DFT (PBE) run on Ga₂AlN₃ [Cm] finished: unit cell volume = 273.3 Å³, number of formula units Z = 4
r2SCAN meta-GGA run on Li₃YSb₂ [P3̄m1] finished: conventional cell volume (Z = 1) = 127.9 Å³
r2SCAN meta-GGA run on MnCrSbO6 [P312] finished: volume of the unit cell = 91.44 Å³, number of atoms in the cell = 9
r2SCAN+U run on La₃TiO₆ [Cmc2₁] finished: cell volume V (40 atoms) = 646.0 Å³
r2SCAN meta-GGA run on TlCdAsSe3 [Pmn21] finished: volume of the unit cell (24 atoms) = 745.9 Å³
r2SCAN meta-GGA run on AgCuIn2Se3S [P1] finished: unit-cell volume = 202.7 Å³, number of atoms in the cell = 8
rev-vdW-DF2 run on TlBiSe₂ [R3̄m] finished: volume of the conventional unit cell (hexagonal axes) = 366.0 Å³, number of formula units Z = 3, volume per atom = 30.50 Å³
r2SCAN+rVV10 run on Ca₅S₄Br₂ [P3̄m1] finished: unit-cell volume (11 atoms) = 277.6 Å³
PET-OMAD-S (machine-learned potential) run on CaAl₂Cu₄ [I4/mmm] finished: volume of the unit cell = 205.6 Å³, number of formula units Z = 2
DFT (PBEsol) run on Ta4Cr3WN8 [P-6m2] finished: conventional cell volume (16 atoms) = 155.3 Å³
r2SCAN meta-GGA run on AgBr₃ [R3̄m] finished: unit cell volume (hexagonal axes, Z = 3) = 375.8 Å³, volume per atom = 31.32 Å³
DFT (PBEsol) run on CoCrSi₂ [P2₁] finished: unit cell volume = 89.79 Å³, number of formula units Z = 2, volume per atom = 11.22 Å³